compound, symmetry, functional, result
CuFeAsO6, C2/c, r2SCAN+U, one-dimensional r.m.s. amplitude of vibration of copper atoms at 298 K 0.079 Å; one-dimensional r.m.s. amplitude of vibration of iron atoms at 298 K 0.060 Å; one-dimensional r.m.s. amplitude of vibration of arsenic atoms at 298 K 0.061 Å; one-dimensional r.m.s. amplitude of vibration of oxygen atoms at 298 K 0.074 Å
ordered MgSn0.5Si0.5As2, I-4, r2SCAN+rVV10, one-dimensional r.m.s. amplitude of vibration of magnesium atoms at 298 K 0.118 Å; one-dimensional r.m.s. amplitude of vibration of tin atoms at 298 K 0.100 Å; one-dimensional r.m.s. amplitude of vibration of silicon atoms at 298 K 0.094 Å; one-dimensional r.m.s. amplitude of vibration of arsenic atoms at 298 K 0.101 Å
Ho2Te4O11, C2/c, DFT-r2SCAN, one-dimensional r.m.s. amplitude of vibration of holmium atoms at 298 K 0.077 Å; one-dimensional r.m.s. amplitude of vibration of tellurium atoms at 298 K 0.080 Å; one-dimensional r.m.s. amplitude of vibration of oxygen atoms at 298 K 0.099 Å
Na2CoS2, Ibam, DFT-r2SCAN, one-dimensional r.m.s. amplitude of vibration of sodium atoms at 298 K 0.153 Å; one-dimensional r.m.s. amplitude of vibration of cobalt atoms at 298 K 0.112 Å; one-dimensional r.m.s. amplitude of vibration of sulfur atoms at 298 K 0.122 Å